Simulation summary

According to PBEsol, Sr2OIBr (Ima2) (+1.5% biaxial strain in the (100) plane, other dimensions held) has a lowest optical phonon frequency at Γ (imaginary shown as negative) of 31.29 cm⁻¹, an ε∞ (isotropic average) of 3.728 and a long-wavelength index of refraction (isotropic average) of 1.931.

According to r2SCAN, orthorhombic NNaO2 (Imm2, no. 44) has a lowest optical phonon frequency at Γ (imaginary shown as negative) of 139.3 cm⁻¹.

At the PBEsol level, Z-phase TaCrN (P4/nmm) (-0.75% biaxial strain in the (001) plane) shows a lowest optical phonon frequency at Γ (imaginary shown as negative) of 109.2 cm⁻¹.

According to rVV10, tetragonal H4LiNS4W (I-4, no. 82) has a lowest optical phonon frequency at Γ (imaginary shown as negative) of -177.9 cm⁻¹.

According to LDA, open-framework Si (Si24) (Cmcm, no. 63) (uniaxial strain ∥ [010]: +1.6%, transverse dimensions constant) has a lowest optical phonon frequency at Γ (imaginary shown as negative) of 56.76 cm⁻¹.

According to r2SCAN, orthorhombic As2La3Te (Immm, no. 71) has a lowest optical phonon frequency at Γ (imaginary shown as negative) of 70.35 cm⁻¹.

According to r2SCAN, tetragonal ordered Mg0.5Cd0.25Zn0.25O (P-4m2, no. 115) has a lowest optical phonon frequency at Γ (imaginary shown as negative) of 78.89 cm⁻¹, an average lattice thermal conductivity at 300 K of 22.94 W/m-K, a lattice thermal conductivity perpendicular to the c axis at 300 K of 28.86 W/m-K, a phonon thermal conductivity along the c-axis at 300 K of 11.10 W/m-K and a directionally averaged lattice thermal conductivity at 300 K without isotope scattering of 24.49 W/m-K.

According to r2SCAN, monoclinic Pb6S5 (C2/m, no. 12) (+2% (001) biaxial strain) has a lowest optical phonon frequency at Γ (imaginary shown as negative) of -61.34 cm⁻¹.

At the PET-OMAD-S (machine-learned potential) level, orthorhombic ordered MoTa0.5Nb0.5C2 (Pmmm, no. 47) shows a lowest optical phonon frequency at Γ (imaginary shown as negative) of -74.93 cm⁻¹.

At the BEEF-vdW level, cubic MoTa2Ti (Fm-3m, no. 225) shows a lowest optical phonon frequency at Γ (imaginary shown as negative) of 111.1 cm⁻¹.

According to r2SCAN, rhombohedral BaCdO6Se2 (R-3, no. 148) has a lowest optical phonon frequency at Γ (imaginary shown as negative) of 67.56 cm⁻¹.

According to HSE06, tetragonal MoNb7 (P4/mmm, no. 123) has a lowest optical phonon frequency at Γ (imaginary shown as negative) of 96.20 cm⁻¹.

At the PBEsol level, hexagonal Ir3Ru3V2 (P-6m2, no. 187) shows a lowest optical phonon frequency at Γ (imaginary shown as negative) of 101.6 cm⁻¹.

At the PET-OMat-S (machine-learned potential) level, trigonal Cd3S2Se4Zn3 (P3m1, no. 156) (uniaxial [1-100] strain of -0.8%) shows a lowest optical phonon frequency at Γ (imaginary shown as negative) of 25.90 cm⁻¹.

At the HSE06 level, hexagonal C2Hf4InP (P-6m2, no. 187) shows a lowest optical phonon frequency at Γ (imaginary shown as negative) of 67.50 cm⁻¹.

According to PBEsol, rhombohedral ordered In0.5Al0.5P0.125As0.875 (R3m, no. 160) has a lowest optical phonon frequency at Γ (imaginary shown as negative) of 25.94 cm⁻¹.

According to CHGNet 0.3.0 (machine-learned potential), triclinic Mn3O8V2 (P-1, no. 2) (with the lattice vectors of Zn3V2O8) has a lowest optical phonon frequency at Γ (imaginary shown as negative) of -95.25 cm⁻¹.

At the PBEsol level, Y2ScZn3 (P4/mmm) shows a lowest optical phonon frequency at Γ (imaginary shown as negative) of 88.68 cm⁻¹, an ab-plane electron-phonon resistivity at 300 K of 58.91 uOhm cm, a phonon-limited electrical resistivity ρc at 300 K of 88.42 uOhm cm, a dimensionless electron–phonon coupling λel-ph of 0.555 and a mean free path of electrons at 300 K of 2.035 nm.

According to PBEsol, monoclinic GePd5 (C2/m, no. 12) has a lowest optical phonon frequency at Γ (imaginary shown as negative) of 82.75 cm⁻¹.

According to PBEsol, Sc5Al3N8 (Pmmm) has a lowest optical phonon frequency at Γ (imaginary shown as negative) of 144.1 cm⁻¹.

According to PBEsol, rhombohedral Bi2CaO6Ti (R3, no. 146) (at 6 GPa) has a lowest optical phonon frequency at Γ (imaginary shown as negative) of 97.00 cm⁻¹, an ε∞ (isotropic average) of 6.601, a long-wavelength index of refraction (isotropic average) of 2.569 and an optical anisotropy Δn (ne − no) of -0.148.

According to PBE0, CdZnSi2As4 (I-4) (+2% biaxial strain in the (100) plane, other dimensions held) has a lowest optical phonon frequency at Γ (imaginary shown as negative) of 67.23 cm⁻¹.

At the PET-OMat-S+D3(BJ) (machine-learned potential) level, rhombohedral B4CCl6O (R3m, no. 160) (at 1.5 GPa) shows a lowest optical phonon frequency at Γ (imaginary shown as negative) of 11.63 cm⁻¹.

At the PBEsol level, trigonal As4Au2Ba3Zn2 (P-3m1, no. 164) (uniaxial [1-100] strain of -1.5%) shows a lowest optical phonon frequency at Γ (imaginary shown as negative) of 31.53 cm⁻¹.

According to PBEsol, monoclinic Be2Se3Zn (Cc, no. 9) (+2.4% (001) biaxial strain) has a lowest optical phonon frequency at Γ (imaginary shown as negative) of 73.96 cm⁻¹, an ε∞ (isotropic average) of 6.523 and a long-wavelength index of refraction (isotropic average) of 2.554.

At the MACE-MPA-0 (machine-learned potential) level, tetragonal Fe2Mg2Y (I4/mmm, no. 139) shows a lowest optical phonon frequency at Γ (imaginary shown as negative) of 95.74 cm⁻¹.

According to SevenNet-l3i5 (machine-learned potential), tetragonal InRu2Y3 (P4/mmm, no. 123) (+2% (110) biaxial strain) has a lowest optical phonon frequency at Γ (imaginary shown as negative) of 42.59 cm⁻¹.

At the LDA level, tetragonal Fe2Si2Y (I4/mmm, no. 139) shows a lowest optical phonon frequency at Γ (imaginary shown as negative) of 169.4 cm⁻¹.

At the HSE06 level, monoclinic Gd3RbS6Tl2 (C2/m, no. 12) shows a lowest optical phonon frequency at Γ (imaginary shown as negative) of 15.38 cm⁻¹.

According to r2SCAN, rhombohedral As3B7P2Sb2 (R3m, no. 160) (+1.2% (11-20) biaxial strain) has a lowest optical phonon frequency at Γ (imaginary shown as negative) of 65.86 cm⁻¹.

According to PET-OMat-S (machine-learned potential), LuCu2GeP (I4mm) has a lowest optical phonon frequency at Γ (imaginary shown as negative) of -41.53 cm⁻¹.

At the PBEsol level, monoclinic La2PdSn3 (Cm, no. 8) shows a lowest optical phonon frequency at Γ (imaginary shown as negative) of 55.59 cm⁻¹.